Computed values

Task: estimate the LDA result for trigonal InSc₂N₃ in No. 156.
Answer: cell volume 85.08 Å³ and number of formula units Z 1

Q: What does r2SCAN give for orthorhombic NaCu₃O₄ in No. 47?
A: The unit-cell volume (Z = 1) is 85.92 Å³ and the volume per atom is 10.74 Å³.

Q: What does PBEsol give for rhombohedral BeCd₃SeTe₃ in No. 160?
A: The unit-cell volume (hexagonal axes, Z = 3) is 714.3 Å³.

Task: estimate the r2SCAN result for tetragonal Ti₂Ag₃ in No. 129.
Answer: volume of the conventional unit cell (10 atoms) 169.0 Å³

Task: estimate the r2SCAN result for LaIrRhSnP in P4/nmm.
Answer: cell volume (Z = 2) 188.5 Å³

Q: What does HSE06 give for monoclinic Ba₂WO₅ in No. 15?
A: The volume of the unit cell is 524.3 Å³ and the number of formula units Z is 4.

Q: What does r2SCAN give for tetragonal Mg₂SnSiN₄ in No. 121?
A: The unit-cell volume is 192.9 Å³, the number of formula units Z is 2 and the volume per atom is 12.05 Å³.

Task: estimate the PBE result for rhombohedral lithium auride in No. 166.
Answer: unit cell volume (hexagonal axes) 97.39 Å³ and number of formula units Z 3

Q: What does MACE-MPA-0 (machine-learned potential) give for hexagonal calcium selenide in No. 194?
A: The volume of the conventional unit cell (Z = 2) is 107.6 Å³.

Q: What does r2SCAN give for rhombohedral CeNF in No. 166?
A: The unit-cell volume (hexagonal axes) is 259.5 Å³ and the number of formula units Z is 6.

Q: What does r²SCAN+rVV10 give for tetragonal NaAlGe in No. 129?
A: The unit cell volume is 125.1 Å³ and the number of atoms in the cell is 6.

Q: What does r²SCAN+rVV10 give for monoclinic Rb₂CuPd₂S₄ in No. 12?
A: The volume of the unit cell (Z = 8) is 1709 Å³ and the volume per atom is 23.74 Å³.

Q: What does PBEsol give for monoclinic Cd₃In₃Bi₃SeS₂ in No. 8?
A: The unit-cell volume is 762.1 Å³ and the number of formula units Z is 2.

Task: estimate the LDA result for Sn5S4Se in Immm.
Answer: volume of the conventional unit cell (20 atoms) 471.7 Å³

Q: What does r²SCAN+rVV10 give for tetragonal Ta₂CrB₂ in No. 127?
A: The cell volume V is 112.2 Å³ and the number of atoms in the cell is 10.

Task: estimate the WC result for orthorhombic ordered Ge₀.₇₅Si₀.₂₅O₂ in No. 47.
Answer: cell volume (12 atoms) 110.8 Å³